Computed values

Task: estimate the LDA result for Ni₄Nb₂TaHfSi₈ (space group I4mm, No. 107).
Answer: total spin moment per formula unit 0.00 μB

Task: estimate the HSE06 result for the lithium yttrium telluride LiYTe₂ (space group R3̄m, No. 166).
Answer: total spin moment per formula unit 0.00 μB

Q: What does PBEsol give for Y8Si11 (space group Imm2)?
A: The total spin moment per formula unit is 0.00 μB.

Task: estimate the r2SCAN result for the vanadium oxide V₄O₉ (space group Cm, No. 8).
Answer: total spin moment per formula unit 2.00 μB

Q: What does r2SCAN+D4 give for Hg₃O₂Cl (space group P1̄, No. 2)?
A: The total spin moment per formula unit is 0.00 μB.

Q: What does r2SCAN+U give for the cobalt iron fluoride CoFeF₆ (space group C2/m, No. 12)?
A: The total spin moment per formula unit is 0.00 μB.

Task: estimate the r2SCAN result for the potassium ruthenium oxide KRuO₃ (space group Cmcm, No. 63).
Answer: total spin moment per formula unit 0.00 μB

Q: What does r2SCAN give for the hafnium mercury nitride Hf₂HgN (space group Cmcm, No. 63)?
A: The total spin moment per formula unit is 0.00 μB.